Computed values

With r2SCAN+rVV10, we obtain for LaFeB (space group P4/nmm, No. 129) a unit cell volume (6 atoms) of 109.6 Å³ and a volume per atom of 18.27 Å³.
With DFT (r2SCAN), we obtain for Na2ZnBr2I2 (space group P1) a unit cell volume (Z = 1) of 262.8 Å³ and a volume per atom of 37.54 Å³.
With DFT (r2SCAN), we obtain for NbRu3 (space group I4/mmm, No. 139) a unit cell volume of 116.4 Å³ and a number of atoms in the cell of 8.
Calculations on K3RbBeAs2 (space group R3m, No. 160) with DFT-PBEsol yield a unit cell volume (hexagonal axes, Z = 3) of 722.2 Å³.
With DFT (r2SCAN), we obtain for Ce2Fe12P7 (space group P-6, No. 174) a unit cell volume of 262.1 Å³ and a number of atoms in the cell of 21.
With DFT-PBE, we obtain for CsVO2Se (space group Cmc21, No. 36) a unit cell volume of 646.8 Å³ and a number of formula units Z of 4.
With r2SCAN+rVV10, we obtain for RbSrMgI5 (space group C2/c, No. 15) a unit cell volume (32 atoms) of 1486 Å³.
Calculations on BeGe4O9 (space group Pm, No. 6) with hybrid DFT (HSE06) yield a unit cell volume (28 atoms) of 257.0 Å³.
Calculations on SrGa2Po4 (space group I422, No. 97) with PET-MAD-S 1.6 (machine-learned potential) yield a unit cell volume (Z = 2) of 497.7 Å³.
Calculations on WNi6Pt5 (space group Immm, No. 71) with DFT (r2SCAN) yield a unit cell volume of 311.3 Å³ and a number of formula units Z of 2.
Calculations on YH3O3 (space group P63, No. 173) with SevenNet-0 (machine-learned potential) (remark: doubtful) yield a unit cell volume of 124.9 Å³, a number of formula units Z of 2 and a volume per atom of 8.919 Å³.
Calculations on Au3In2 (space group R-3m) with DFT (r2SCAN) yield a unit cell volume (hexagonal axes, Z = 3) of 333.8 Å³.
Calculations on ZnCrO4 (zinc chromate) (space group I-4, No. 82) with r2SCAN+U yield a unit cell volume (12 atoms) of 226.6 Å³.
With DFT (r2SCAN), we obtain for Cd2HgZnSe4 (space group Ima2, No. 46) a unit cell volume of 878.1 Å³ and a number of formula units Z of 4.
With hybrid DFT (HSE06), we obtain for Ba6GeO8 (space group Fm-3m, No. 225) a unit cell volume (Z = 4) of 1199 Å³.
With r2SCAN+rVV10, we obtain for Sc4SbS3 (space group P63/mmc, No. 194) a unit cell volume of 306.7 Å³, a number of atoms in the cell of 16 and a volume per atom of 19.17 Å³.
Calculations on BaCaHf2O6 (space group I-42m, No. 121) with MACE-MPA-0 (machine-learned potential) yield a unit cell volume (20 atoms) of 279.9 Å³.
With optB86b-vdW, we obtain for LaY2O3(OH)Se (space group R-3m, No. 166) a unit cell volume (hexagonal axes, Z = 6) of 844.6 Å³.
With EAM (force field), we obtain for B2 nickel monoaluminide (space group Pm-3m, No. 221) a unit cell volume of 26.68 Å³ and a number of formula units Z of 1.
Calculations on In2GaAlN4 (space group P3m1, No. 156) with PET-OMat-S (machine-learned potential) yield a unit cell volume of 108.6 Å³ and a number of atoms in the cell of 8.
With DFT (r2SCAN), we obtain for HfSi2 (hafnium disilicide) (space group P6222, No. 180) a unit cell volume of 144.1 Å³ and a number of formula units Z of 3.
With DFT (r2SCAN), we obtain for Ba3Zn3Bi4 (space group I-43d, No. 220) a unit cell volume of 1248 Å³ and a number of atoms in the cell of 40.
With PET-OMat-S (machine-learned potential), we obtain for TaTi2C (space group Cmmm) a unit cell volume (8 atoms) of 116.0 Å³.
With DFT (r2SCAN), we obtain for Mg4NiZn3 (space group P4/mmm, No. 123) a unit cell volume of 130.7 Å³, a number of formula units Z of 1 and a volume per atom of 16.34 Å³.
Calculations on orthorhombic calcium tin oxide with AM05 yield a unit cell volume (20 atoms) of 247.8 Å³ and a volume per atom of 12.39 Å³.
With PET-OMat-S (machine-learned potential), we obtain for Cu2ZnSiS2Te2 (space group C2) a unit cell volume of 358.1 Å³, a number of formula units Z of 2 and a volume per atom of 22.38 Å³.
With HSEsol, we obtain for K2LiLuP2 (space group Ibam, No. 72) a unit cell volume of 630.7 Å³ and a number of formula units Z of 4.
With DFT (r2SCAN), we obtain for K2CuInP2 (space group Ibam, No. 72) a unit cell volume (Z = 4) of 569.3 Å³ and a volume per atom of 23.72 Å³.
Calculations on Sr(PF6)Cl (space group R3m) with DFT (r2SCAN) yield a unit cell volume (hexagonal axes) of 427.4 Å³ and a number of atoms in the cell of 27.
Calculations on ZnCdTi4O10 (space group Amm2) with HSEsol yield a unit cell volume of 432.7 Å³, a number of atoms in the cell of 32 and a volume per atom of 13.52 Å³.
Calculations on L12 MnPt3 with DFT (LDA) yield a unit cell volume (4 atoms) of 56.72 Å³.
Calculations on akimotoite (magnesium metasilicate) with SevenNet-0 (machine-learned potential) yield a unit cell volume (hexagonal axes, 30 atoms) of 272.3 Å³ and a volume per atom of 9.078 Å³.